{"compound": "SiO2 (silicon dioxide)", "space_group": "C2", "method": "non-SCC DFTB (tight binding)", "volume of the conventional unit cell [Å³]": 388.9, "number of atoms in the cell": 24}
{"compound": "Zr11VO24", "space_group": "P1", "method": "r2SCAN+U", "cell volume (Z = 1) [Å³]": 421.6}
{"compound": "MgCr3VS8", "space_group": "R3m", "method": "PET-OMat-S (machine-learned potential)", "volume of the unit cell (hexagonal axes, 39 atoms) [Å³]": 731.9, "volume per atom [Å³]": 18.77}
{"compound": "Mg4RhCd2Ag", "space_group": "R-3m", "method": "DFT (PBEsol)", "unit-cell volume (hexagonal axes) [Å³]": 427.9, "number of formula units Z": 3}
{"compound": "Ba3Ir2O9", "space_group": "R-3c", "method": "DFT (r2SCAN)", "conventional cell volume (hexagonal axes, 84 atoms) [Å³]": 1225}
{"compound": "RuPt4NiSi4", "space_group": "Amm2", "method": "DFT (PBEsol)", "cell volume V [Å³]": 281.9, "number of formula units Z": 2}
{"compound": "CuTaWO7", "space_group": "P21", "method": "r2SCAN+rVV10", "conventional cell volume [Å³]": 939.2, "number of formula units Z": 8}
{"compound": "Ag7PbP3S12", "space_group": "P21/c", "method": "vdW-DF3-opt2", "volume of the unit cell (92 atoms) [Å³]": 1956}
{"compound": "K2TiOS2", "space_group": "Cc", "method": "DFT (PBE)", "unit cell volume (24 atoms) [Å³]": 561.8}
{"compound": "Hf4Ta8BiSb2As", "space_group": "Pmm2", "method": "DFT (PBEsol)", "volume of the conventional unit cell (Z = 1) [Å³]": 308.3, "volume per atom [Å³]": 19.27}
{"compound": "Zr4Ru8SnGe3", "space_group": "Pm-3m", "method": "PET-OMat-S (machine-learned potential)", "volume of the unit cell [Å³]": 253.6, "number of formula units Z": 1, "volume per atom [Å³]": 15.85}
{"compound": "L10 NiFe", "method": "DFT (r2SCAN)", "conventional cell volume (Z = 1) [Å³]": 22.26}
{"compound": "Cu5SnGe", "space_group": "P4/mmm", "method": "DFT (r2SCAN)", "cell volume (Z = 1) [Å³]": 100.5}
{"compound": "LaRhAl", "space_group": "Pnma", "method": "DFT (r2SCAN)", "unit-cell volume (24 atoms) [Å³]": 503.5}
{"compound": "Ni2TiAl", "space_group": "Fm-3m", "method": "optB86b-vdW", "unit-cell volume (16 atoms) [Å³]": 201.1}
{"compound": "Ca2In3GaTe8", "space_group": "Pm", "method": "PET-OMat-S (machine-learned potential)", "unit cell volume [Å³]": 484.4, "number of atoms in the cell": 14}
{"compound": "Mg4Se3Te", "space_group": "Cm", "method": "PBEsol+D3", "volume of the unit cell [Å³]": 441.7, "number of formula units Z": 2}
{"compound": "HfPtPd2", "space_group": "P4/mmm", "method": "HSE12s", "volume of the unit cell [Å³]": 63.20, "number of formula units Z": 1}
{"compound": "CrFe2Pd2", "space_group": "I4/mmm", "method": "DFT (PBEsol)", "remark": "doubtful", "volume of the unit cell (10 atoms) [Å³]": 125.1}
{"compound": "ScGeTe4", "space_group": "C2/m", "method": "r2SCAN0", "unit cell volume [Å³]": 905.0, "number of atoms in the cell": 24}
{"compound": "B2 MgAg", "space_group": "Pm-3m", "method": "DFT (PBEsol)", "unit cell volume (2 atoms) [Å³]": 35.38}
{"compound": "Mo5Ru3", "space_group": "Cmmm", "method": "DFT (r2SCAN)", "unit cell volume (Z = 2) [Å³]": 239.7}
{"compound": "beta-Ga2O3", "space_group": "C2/m", "method": "DFT (PBEsol)", "cell volume V [Å³]": 211.6, "number of atoms in the cell": 20}
{"compound": "TlGaPAs", "space_group": "Pmm2", "method": "DFT (LDA)", "volume of the unit cell [Å³]": 96.72, "number of formula units Z": 1}